Computed values

Formula, Symmetry, System, Method, Remark, Result
Sr4CdO5, I4/mmm, -, DFT-r2SCAN, -, effective mass of electrons 0.47 m₀
CoNiSi, "Pnma, No. 62", "(001) face, outermost layer Ni, subsurface Si", DFT-r2SCAN, -, electron work function 4.60 eV
Y5Si2Sb, "I4/mcm, No. 140", -, DFT-r2SCAN, -, interstitial electron count per f.u. 0.26
double perovskite Ba2ScTaO6, Fm-3m, holes, r2SCAN + spin-orbit coupling, -, S at carrier concentration 1e+18 cm⁻³ and T = 600 K 820 μV/K; S at carrier concentration 1e+19 cm⁻³ and T = 600 K 622 μV/K; S at carrier concentration 1e+20 cm⁻³ and T = 600 K 424 μV/K; S at carrier concentration 1e+21 cm⁻³ and T = 600 K 228 μV/K
CrMnPt6, "P4/mmm, No. 123", -, LAK, -, magnetic moment 1.05 μ_B/atom
alpha-ZrI2, "P2_1/m, No. 11", -, r2SCAN+rVV10 shifted to the HSE06 gap, -, refractive index along the b axis at 589 nm 2.75; n(589 nm) at 3° from c 2.77; RI at 589 nm (almost normal to the bc plane) 3.66
KNdTe2, "R-3m, No. 166", holes in the valence band, r2SCAN + spin-orbit coupling, -, max. power factor/τ (T = 300 K) 3.3 ×10¹⁰ W/(m K² s); max. power factor/τ (T = 600 K) 9.8 ×10¹⁰ W/(m K² s); max. power factor/τ (T = 900 K) 18 ×10¹⁰ W/(m K² s)
post-perovskite CaPtO3, -, -, r2SCAN + spin-orbit coupling, -, intrinsic Seebeck coefficient at 900 K with DOS scattering -624 μV/K
Ag2PbSe3, "Cc, No. 9", (021) face, r2SCAN+rVV10, -, surface energy σ 0.37 J/m2
Li4Ga3Si3O12Cl, P-43n, at 600 K, DFT-r2SCAN, -, ω at 50% κph accumulation 50 cm^-1; ω at 90% κph accumulation 90 cm^-1
W2IrRh, "Pmma, No. 51", superlattice with a 2 + 2 repeat, PET-OMat-S (machine-learned potential), -, ΔEf -0.24 eV/atom
Os4Ir2B5, "P6_3/mmc, No. 194", -, DFT-r2SCAN, -, density 16.82 g/cc; energy above the lowest-energy combination of other phases 34 meV per atom; E_coh per atom 7.28 eV/atom; DOS at the Fermi level 0.41 per eV per atom
ScGaO3, R3c, -, DFT-r2SCAN, -, dh 7.5 pC/N; minimum principal converse piezoelectric coefficient d with the field along the polar axis 0.5 pC/N; maximum shear piezoelectric coefficient 6.6 pC/N; maximum thickness-shear electromechanical coupling coefficient k² 2.0 %
La3Au2Ge4, "C2/m, No. 12", -, DFT-r2SCAN, -, stiffness coefficient c44 46.1 GPa; stiffness coefficient c55 46.9 GPa; stiffness coefficient c66 48.6 GPa; stiffness coefficient c15 -13.1 GPa; stiffness coefficient c25 -7.7 GPa; stiffness coefficient c35 -16.5 GPa
Mg3Ir3Si8, "F-43m, No. 216", "(111) face, outermost layer 3 Ir, subsurface Si", DFT-r2SCAN, -, electron work function 4.28 eV
Pt3Rh, "Pm-3m, No. 221", -, BEEF-vdW, -, ΔEf 0.00 eV/atom
C2H3InO5, "I-42d, No. 122", -, r2SCAN+rVV10, -, number of electrons in occupied 5s states per In atom 0.6; In 5s-band center vs. VBM (occupied states) -5.50 eV; number of electrons in occupied 5p states per In atom 0.8; In 5p-band center vs. VBM (occupied states) -4.17 eV; number of electrons in occupied 1s states per H atom 0.6; H 1s-band center vs. VBM (occupied states) -5.33 eV
TiBi2ScO6, "R3, No. 146", -, optPBE-vdW, -, ΔEf -2.40 eV/atom
SrCa2MnBr8, "P2/m, No. 10", -, r2SCAN+U+rVV10, -, volume per atom 31.7 Å³/atom
LaAu2ZnSi, "I-4m2, No. 119", -, DFT-r2SCAN, -, ratio of absorption cross-section to particle volume for a small sphere suspended in water at wavelengths of 400 to 700 nm 18 μm²/μm³; ratio of absorption cross-section to particle volume for a small sphere suspended in water at wavelengths of 700 to 1350 nm 5.2 μm²/μm³
BaMgCu, "P4/nmm, No. 129", "(100) face, t_film = 8.7 Å", DFT-PBEsol, -, N(E) within ~0.2 eV of EF 0.770 states/eV per atom
Zr2Ni21B6, "Fm-3m, No. 225", -, DFT-r2SCAN, -, EPC constant λ 0.25; relative contribution of the three lowest phonon branches to λ 6 %; superconducting critical temperature Tc 0.00 K; Tc (anisotropic) 0.00 K; electronic specific heat coefficient γ including electron-phonon enhancement 60 mJ/(K² mol of formula units); density of states at the Fermi level for both spins 0.70 per eV per atom
Cs2PoI6, Fm-3m, "(110) surface, ending in half a plane of I over Cs2PoI2, from the bulk band edges", r2SCAN+rVV10, -, conduction band minimum below the vacuum level 4.61 eV
Y4Bi2PTe, "P2/m, No. 10", -, r2SCAN+rVV10, -, number of electrons in occupied 4d states per Y atom 2.0; number of electrons in occupied 6s states per Bi atom 1.6; occupied Bi 6s band center relative to the Fermi level -11.16 eV; number of electrons in occupied 6p states per Bi atom 3.9; occupied Bi 6p band center relative to the Fermi level -2.57 eV; number of electrons in occupied 3p states per P atom 4.1
ordered La2Sn0.5Ge0.5, "P2_1/m, No. 11", -, DFT-r2SCAN, -, magnetic moment 0.00 μ_B/atom
Y2AgAuS4, "P-6m2, No. 187", -, DFT-r2SCAN, signs depend on the cell's orientation, second-order NLO tensor element d22 0.41 pm/V
Rb2LaScS4, "P2/m, No. 10", -, r2SCAN+rVV10, -, nearest-neighbour Sc–S distance 2.63 Å; nearest-neighbour La–S distance 2.86 Å; nearest-neighbour Rb–S distance 3.24 Å
Li2Si2O5, "Ccc2, No. 37", T/K = 300, DFT-r2SCAN, -, lattice contribution to the thermal conductivity along a within one grain of size 100 nm 5.3 W/m·K; b-axis κph within one 100 nm crystallite 3.9 W/m·K; grain-interior phonon thermal conductivity parallel to c at 100 nm grain size 6.5 W/m·K
ordered In0.5Al0.5P0.5As0.5, "P3m1, No. 156", -, DFT (LDA), -, calculated Eg^dir 0.909 eV
Ti6FeRh, "I4/mmm, No. 139", -, DFT-r2SCAN, -, saturation magnetic polarisation Js 0.058 T; Fermi-level spin polarization -1 %
MgRh2TiO6, "R3, No. 146", temperature: 300, "Boltzmann equation in PET-MAD, on a structure that the potential relaxed and DFT didn't", -, "coherence fraction κC/κL at 300 K (MLIP, BTE) 1.82 %; 4ph share of the total scattering rate of heat-carrying phonons at 300 K (phonon BTE with an ML potential) 3.4 %; mean free path above which phonons carry half of the heat at 300 K (Boltzmann transport, machine-learned potential) 69.6 nm; 300 K lattice thermal conductivity (LTC) along a from the Peierls–Boltzmann equation using a machine-learned potential 14.96 W/m·K; κ_lat along the b axis at 300 K from the phonon Boltzmann equation with a machine-learned potential 14.96 W/m·K; MLIP-based BTE lattice thermal conductivity along c at 300 K 17.62 W/m·K"
ordered CaTe0.2S0.8, "I4/mmm, No. 139", -, DFT-HSE06, -, calculated energy band gap 2.64 eV